| formula | theory | remark | result | observed |
|---|---|---|---|---|
| Ga on c-BN(110) | r²SCAN with HSE06 band edges | this method failed its lab check | n-type Schottky barrier 2.27 eV; p-type Schottky barrier 3.51 eV | - |
| monolayer SnO on Sb(0001) | r²SCAN+rVV10 with HSE06 band edges | this method failed a lab check: a barrier's change between two contacts, against spectra | n-type Schottky barrier 1.777 eV; p-type Schottky barrier 2.211 eV | - |
| Nb5Si3 on Si(111), with segregated Te | r²SCAN with HSE06 band edges | this method failed its lab check | n-type Schottky barrier 0.33 eV; p-type Schottky barrier 0.79 eV | - |
| NbO–GaN (000-1) interface | r²SCAN with HSE06 band edges | this method failed its lab check | n-type Schottky barrier 1.02 eV; p-type Schottky barrier 2.14 eV | - |
| cubic NbN (100)/trigonal CuScS2 (11-20) contact | r²SCAN+rVV10 with HSE06 band edges | this method failed a lab check: a barrier's change between two metals on one substrate | n-type Schottky barrier 0.63 eV; p-type Schottky barrier 1.22 eV | - |
| Fm-3m TiN(100) on I-42d CdSnP2(100) | r²SCAN+rVV10 with HSE06 band edges | this method failed a lab check: a barrier's change between two metals on one substrate | n-type Schottky barrier 0.375 eV; p-type Schottky barrier 0.824 eV | - |
| fcc Au (111)/orthorhombic NdRhO3 (100) contact | r²SCAN+rVV10 with HSE06 band edges | this method failed a lab check: a barrier's change between two metals on one substrate; 4f levels left out | n-type Schottky barrier 1.22 eV; p-type Schottky barrier 1.04 eV | - |
| Pt3Sn(111) on SrO(001) (rock salt structure) | r²SCAN+rVV10 with HSE06 band edges | - | n-type Schottky barrier 2.14 eV | - |
| PtSi–SiGe (110) interface | r²SCAN with HSE06 band edges | - | n-type Schottky barrier 0.813 eV; p-type Schottky barrier 0.221 eV | - |
| hexagonal La (0001)/orthorhombic Sc2S3 (001) contact | r²SCAN+rVV10 with HSE06 band edges | this method failed a lab check: a barrier's change between two metals on one substrate | n-type Schottky barrier 0.21 eV; p-type Schottky barrier 1.72 eV | - |
| cubic Ca (110)/cubic Ge (110) contact, coincidence cell 3 | r²SCAN+rVV10 with HSE06 band edges | this method failed a lab check: a barrier's change between two metals on one substrate | n-type Schottky barrier 0.438 eV; p-type Schottky barrier 0.233 eV | - |
| 1L-TiS3 in contact with Ru (10-10) | r²SCAN+rVV10 with HSE06 band edges | the sheet didn't stay whole; this method failed a lab check: a barrier's change between two contacts, against spectra | n-type Schottky barrier 0.06 eV; p-type Schottky barrier 1.055 eV | - |
| a-Ti0.6Er0.4O1.8 in contact with GaN | r²SCAN with hybrid band edges | a learned potential made the glass; this method failed a lab check: barrier for electrons; 4f levels left out | CBM of Ti0.6Er0.4O1.8 relative to GaN 0.948 eV | - |
| TaPt3–ZnO (0001) interface | r²SCAN with HSE06 band edges | this method failed its lab check | n-type Schottky barrier -0.72 eV; p-type Schottky barrier 3.22 eV | - |
| YSi–In2AsP (001) interface | r²SCAN with HSE06 band edges | this method failed a lab check: a barrier's change between two contacts on one III–V crystal; this method failed a lab check: a barrier's change between two nitrides or other such compounds on Si or Ge | n-type Schottky barrier -0.124 eV; p-type Schottky barrier 0.874 eV | - |
| tetragonal MoSi2 (101)/rhombohedral MgPSe3 (0001) contact | r²SCAN+rVV10 with HSE06 band edges | this method failed a lab check: a barrier's change between two metals on one substrate | n-type Schottky barrier 1.04 eV; p-type Schottky barrier 1.96 eV | - |
| Im-3m Ta(111) on R-3m GaGeTe(0001) | r²SCAN+rVV10 with HSE06 band edges | this method failed a lab check: a barrier's change between two metals on one substrate | n-type Schottky barrier 0.81 eV; p-type Schottky barrier 0.00 eV | - |
| orthorhombic Y3Ge4 (001)/trigonal Si3N4 (10-10) contact | r²SCAN+rVV10 with HSE06 band edges | this method failed a lab check: a barrier's change between two metals on one substrate | n-type Schottky barrier 3.40 eV; p-type Schottky barrier 2.75 eV | - |
| hexagonal Ru (0001)/cubic Li2S (111) contact | r²SCAN+rVV10 with HSE06 band edges | this method failed a lab check: a barrier's change between two metals on one substrate | n-type Schottky barrier 1.50 eV; p-type Schottky barrier 2.83 eV | - |
| Ag–Ge (111) interface | r²SCAN with HSE06 band edges | - | n-type Schottky barrier 0.67 eV; p-type Schottky barrier -0.02 eV | Ag on Ge: Schottky barrier for electrons 0.54 eV (300 K, n-type) |
| cubic Cu3Au (100)/cubic SrO (100) contact | r²SCAN+rVV10 with HSE06 band edges | this method failed a lab check: a barrier's change between two metals on one substrate | n-type Schottky barrier 2.54 eV; p-type Schottky barrier 2.24 eV | - |
| YAu–GaN (000-1) interface | r²SCAN with HSE06 band edges | this method failed its lab check | n-type Schottky barrier 1.00 eV; p-type Schottky barrier 2.15 eV | - |
| cubic VH2 (111)/brownmillerite-type Ca2Al2O5 (110) contact, coincidence cell 2 | r²SCAN+rVV10 with HSE06 band edges | this method failed a lab check: a barrier's change between two metals on one substrate | n-type Schottky barrier 3.63 eV; p-type Schottky barrier 1.66 eV | - |
| VSb2 on GaN(10-10) | r²SCAN with HSE06 band edges | this method failed its lab check | n-type Schottky barrier 0.74 eV; p-type Schottky barrier 2.41 eV | - |